{"formula": "Nb2Al", "sg": "I4/mcm", "xc": "DFT (PBEsol)", "mean density of states in a window of roughly ±0.2 eV centred on E_F [states/eV per atom]": 0.686, "direction-averaged Drude plasma frequency [eV]": 3.962, "in-plane Drude plasma frequency [eV]": 3.773, "Drude ħω_p (c-axis component) [eV]": 4.317, "ρ_0λ averaged over transport directions [10⁻¹⁶ Ω m²]": 12.66, "ab-plane ρ × λ [10⁻¹⁶ Ω m²]": 14.19}
{"formula": "SnReS4", "sg": "C2/m", "xc": "rSCAN", "mean density of states in a window of roughly ±0.2 eV centred on E_F [states/eV per atom]": 0.322, "DOS spin polarization near E_F [%]": 51.09, "maximum site-projected spin moment [μB]": 2.168}
{"formula": "CaMnSb2", "sg": "P4/nmm", "case": "(101) surface, 7.9 Å film", "xc": "hybrid DFT (HSE06)", "remark": "not the ground state", "mean density of states in a window of roughly ±0.2 eV centred on E_F [states/eV per atom]": 0.213, "DOS spin polarization near E_F [%]": 33.55, "maximum site-projected spin moment [μB]": 3.679}
{"formula": "VPtSe2Te2", "sg": "P-3m1", "case": "using the TaPtSe2Te2 cell parameters", "xc": "r2SCAN+rVV10", "mean density of states in a window of roughly ±0.2 eV centred on E_F [states/eV per atom]": 0.396, "DOS spin polarization near E_F [%]": 66.01, "arithmetic mean of the Voigt and Reuss shear moduli [GPa]": 9.45, "Young's modulus (Voigt–Reuss–Hill average) [GPa]": 25.23, "C11 [GPa]": 77.76, "C12 [GPa]": 66.37}
{"formula": "WRu8", "sg": "I4/mmm", "case": "under +4.5% shear between [001] and [110]", "xc": "r2SCAN-L", "mean density of states in a window of roughly ±0.2 eV centred on E_F [states/eV per atom]": 1.123}
{"formula": "Mn3Si", "sg": "Fm-3m", "xc": "DFT (r2SCAN)", "mean density of states in a window of roughly ±0.2 eV centred on E_F [states/eV per atom]": 0.594, "average Fermi velocity [10⁵ m/s]": 2.649, "DOS spin polarization near E_F [%]": 55.17, "arithmetic mean of the Voigt and Reuss shear moduli [GPa]": 59.57, "Young's modulus (Voigt–Reuss–Hill average) [GPa]": 157.9, "C11 [GPa]": 165.4}
{"formula": "hafnium digermanide", "sg": "Cmcm", "case": "(001)-plane biaxial strain: +1.5%, cell clamped out of plane", "xc": "DFT (r2SCAN)", "mean density of states in a window of roughly ±0.2 eV centred on E_F [states/eV per atom]": 0.280, "total energy per atom referenced to zero strain [meV/atom]": 6.412, "average in-plane stress (σ_xx + σ_yy)/2 (tensile > 0) [GPa]": 3.698}
{"formula": "Nb5Cr4", "sg": "I4/mmm", "xc": "SOGGA", "mean density of states in a window of roughly ±0.2 eV centred on E_F [states/eV per atom]": 0.837}
{"formula": "Ba2IrO6", "sg": "Fm-3m", "case": "+3% biaxial strain in the (110) plane", "xc": "HISS", "remark": "doubtful: the cell isn't fully relaxed", "mean density of states in a window of roughly ±0.2 eV centred on E_F [states/eV per atom]": 0.436, "total energy per atom referenced to zero strain [meV/atom]": -0.311, "average in-plane stress (σ_xx + σ_yy)/2 (tensile > 0) [GPa]": 2.697}
{"formula": "TaIr2", "sg": "Fd-3m", "xc": "WC", "mean density of states in a window of roughly ±0.2 eV centred on E_F [states/eV per atom]": 1.202}
{"formula": "Ti2AuC", "sg": "R-3m", "xc": "DFT (r2SCAN)", "mean density of states in a window of roughly ±0.2 eV centred on E_F [states/eV per atom]": 0.772, "average Fermi velocity [10⁵ m/s]": 2.525, "direction-averaged Drude plasma frequency [eV]": 3.711, "in-plane Drude plasma frequency [eV]": 4.129, "Drude ħω_p (c-axis component) [eV]": 2.686, "ρ_0λ averaged over transport directions [10⁻¹⁶ Ω m²]": 12.75}
{"formula": "MgPd5Ag4", "sg": "P4/mmm", "case": "(110) surface, 6.7 Å film", "xc": "HISS", "remark": "doubtful: the cells may differ in a second way, such as a distortion that only some of them made, so their differences needn't come from the stated change", "mean density of states in a window of roughly ±0.2 eV centred on E_F [states/eV per atom]": 0.165}
{"formula": "Y2Zn3Al", "sg": "Cm", "xc": "r2SCAN+SOC", "mean density of states in a window of roughly ±0.2 eV centred on E_F [states/eV per atom]": 0.482}
{"formula": "B2 IrAl", "sg": "Pm-3m", "case": "under uniaxial strain of +1% in the [110] direction", "xc": "DFT (r2SCAN)", "remark": "doubtful", "mean density of states in a window of roughly ±0.2 eV centred on E_F [states/eV per atom]": 0.273, "average Fermi velocity [10⁵ m/s]": 4.444}
{"formula": "WPt2Ni", "case": "(100) film, about 10 Å thick ({110} on the underlying tetragonal axes), with Mn for the outermost Ni", "xc": "DFT (PBEsol)", "mean density of states in a window of roughly ±0.2 eV centred on E_F [states/eV per atom]": 0.849, "DOS spin polarization near E_F [%]": -17.94, "maximum site-projected spin moment [μB]": 3.889}
{"formula": "YGa", "sg": "Cmcm", "xc": "DFT (r2SCAN)", "mean density of states in a window of roughly ±0.2 eV centred on E_F [states/eV per atom]": 0.735}